Calculated properties

hexagonal HfNiGe (P63mc) | PET-OMat-S (machine-learned potential) | elastic constant C44 99.89 GPa | Poisson's ratio (Hill average) 0.250 | longitudinal speed of sound in a polycrystal 4.818 km/s | transverse speed of sound in a polycrystal 2.783 km/s | elastic Debye temperature 367.0 K
rhombohedral TlNdSe2 (R-3m) | r2SCAN+rVV10 and r2SCAN | mean longitudinal polar phonon 20 meV
tetragonal Np4PuS5 (I4/m) | r2SCAN | nearest neighbours (Np–S) 2.82 Å | nearest neighbours (Pu–S) 2.83 Å
tetragonal Co3RuIr4 (P4/mmm) | r2SCAN | absorption of a small sphere in water (400 to 700 nm) 7.6 μm²/μm³ | absorption of a small sphere in water (700 to 1350 nm) 2.0 μm²/μm³
amorphous Si39Al37La24 oxynitride with 35% N | r2SCAN (remark: a learned potential made the glass) | formation energy -2.500 eV/atom
Zr4FeZn3 (P4/mmm) | r2SCAN | density 7.14 g/cm³
delta′-NbN (P63/mmc), (0001) surface, ending in half a plane of Nb over N | r2SCAN | outer atoms move out from slab middle (Nb) -0.40 Å
trigonal Cu5Al (P3m1), Zn on the Al site (Zn_Al) (site 1 of 2), 25% Zn | WC | density of states within about 0.4 eV of the Fermi level 0.309 states/eV per atom
Rh2As (Fm-3m), (100) surface | r2SCAN | surface energy 1.77 J/m²
gamma-TiCu (P4/nmm), +3% biaxial strain in the (110) plane, other dimensions held | r2SCAN | density of states within about 0.2 eV of the Fermi level 0.613 states/eV per atom | mean Fermi velocity 3.767 10⁵ m/s | energy relative to the unstrained cell 25.13 meV/atom | mean in-plane stress, positive in tension 8.781 GPa
ZrSnSe4 (Imm2) | r2SCAN and r2SCAN+rVV10 | electronic permittivity 9.74 | ionic permittivity 9.15 | refractive index 3.12 | birefringence 0.683 | reflectance below the gap 0.265 | electronic polarisability 28.3 Å³ per formula unit
amorphous aluminum boron magnesium silicon oxynitride (Al0.46B0.27Mg0.14Si0.13O1.364N0.087) | r2SCAN with HSE06's shift (remark: a learned potential made the glass) | calculated Tauc gap 5.98 eV | refractive index at 633 nm 1.631